F5FeMg (space group P2_1/c) by r2SCAN+U → incompressibility 64 GPa
Cu3O4Ti (space group C2/m) by r2SCAN+U → incompressibility 109 GPa
Nd2NiO4 (space group I4/mmm) by r2SCAN+U → incompressibility 170 GPa
AgCu2 (space group I4/mmm), same cell size and shape as Pd2Ag by PET-OMat-S (machine-learned potential) → incompressibility 46 GPa
Hf2O16Ta2ZnZr3 (space group P-1) by r²SCAN → incompressibility 205 GPa
AsGaSr (space group Pnma) by r2SCAN+rVV10 → incompressibility 47 GPa
LiPd (space group P-6m2) by r²SCAN → incompressibility 88 GPa
Gd3MgO (space group Pm-3m) by r²SCAN → incompressibility 67 GPa
Ba2Si3Zn5 (space group P4mm) by r²SCAN → incompressibility 63 GPa
Ag2In8Sn (space group P-1) by r²SCAN → incompressibility 43 GPa
scandium oxybromide (ScOBr) (space group P2_13) by r2SCAN+D4 → incompressibility 102 GPa
BaCaAsF (space group P4/nmm) by r2SCAN+rVV10 → incompressibility 39 GPa